Calculated properties

## rutile (titania), Ti vacancy next to Nb replacing Ti
HSE06 results
remark: sensitive to the host's soft mode; the host may rearrange around Nb_Ti–v_Ti(+1)
(+/3-) defect level above the top of the valence band: 1.02 eV
(+/3-) defect level below the bottom of the conduction band: 2.36 eV

## Be2Si2As3P [C2]
r2SCAN shifted to the HSE06 gap results
theoretical excess of the optical onset over the energy gap: 1.32 eV
threshold energy for direct absorption of 10 per micrometer: 3.51 eV
589 nm absorption coefficient due to k-conserving transitions: 0.023 per μm
maximum theoretical PV efficiency for a 0.5-micrometer-thick absorber (direct absorption only): 3.5 %